Simulation summary

orthorhombic RbSbClF5 [Cmcm], window: 120 400
functional: PBEsol
frequency of the most intense Raman mode in the 120–400 cm⁻¹ range: 362 cm⁻¹
absolute Raman efficiency of the dominant line in the 120–400 cm⁻¹ window: 50.0 10⁻⁹ per cm and steradian
total Raman dS/dΩ (non-LO modes, 120–400 cm⁻¹): 104.0 10⁻⁹ per cm and steradian
fraction of the full spectrum's integrated Raman intensity due to the strongest line from 120 to 400 cm⁻¹: 23 %
highest Γ-point phonon frequency without LO–TO splitting: 623 cm⁻¹

SnClF [P21/m], window: 120 400
functional: rev-vdW-DF2
frequency of the most intense Raman mode in the 120–400 cm⁻¹ range: 220 cm⁻¹
highest Γ-point phonon frequency without LO–TO splitting: 310 cm⁻¹